Calculated properties

| crystal | symmetry | case | theory | result |
|---|---|---|---|---|
| VNpKO₆ | C2 | - | r2SCAN | ΔE to next VB (same spin) 1.16 eV; ΔE to VB top of opposite spin 0.88 eV |
| Sn₃BiTe₄ | R3̄m | 119Sn Mössbauer spectrum | r2SCAN+rVV10 | average Mössbauer isomer shift (IS) referenced to CaSnO₃ or SnO₂ 3.38 mm/s |
| IrMnTi₂ | P4/mmm | - | r2SCAN+DMFT at 600 K with a fixed double counting, paramagnetic | paramagnetic DMFT band gap 0.0 eV; m*/m_band (DMFT) 1.10; electronic specific heat coefficient γ per formula unit from dynamical mean-field theory 1.4 mJ/(mol K²); maximum DMFT instantaneous local moment √⟨m_z²⟩ 1.67 μ_B; local magnetic moment at long times in dynamical mean-field theory 0.08 μ_B |
| Ni₂FeW | I4̄m2 | - | r2SCAN | DOS at the Fermi level (SOC included) 0.87 per eV per atom; cohesive energy with SOC 5.23 eV atom⁻¹ |
| YbBaPBr | R3m | - | r2SCAN+rVV10 | net spin magnetisation including spin-orbit coupling 0.10 μB per formula unit |
| ZnGa8Al2 | C2/m | - | r2SCAN | n(Al 3p) per atom summed over filled states 1.8; centroid of the occupied Al 3p PDOS (EF = 0) -5.04 eV |
| FeMg₃O₄ | I4/mcm | - | r2SCAN+U | elastic shear modulus 114 GPa; E-modulus 279 GPa |
| ordered Mg₀.₂Zn₀.₈O | P2₁ | - | r2SCAN+rVV10 | B0 148 GPa |